Computed values

- Y6Zn5Sn (Cmmm, #65): r²SCAN average interband contribution to Im(ε) in the 800–2500 nm range 18
- Y3PdCd3Ge2 (P-62m, #189): r²SCAN average interband contribution to Im(ε) in the 800–2500 nm range 25
- Sc8P4Se3 (C2/m, #12): r²SCAN average interband contribution to Im(ε) in the 800–2500 nm range 17
- LaIrSn3 (I4mm, #107): r²SCAN average interband contribution to Im(ε) in the 800–2500 nm range 31
- Ba2Ga2Al (C2/m): r²SCAN average interband contribution to Im(ε) in the 800–2500 nm range 26
- CoPt3Te8 (C2/m, #12): r2SCAN+rVV10 average interband contribution to Im(ε) in the 800–2500 nm range 31
- Er2RhSi3 (P6_3/mmc, #194): r²SCAN average interband contribution to Im(ε) in the 800–2500 nm range 23
- ZrTiCu2Ge4 (P4mm, #99): r²SCAN average interband contribution to Im(ε) in the 800–2500 nm range 31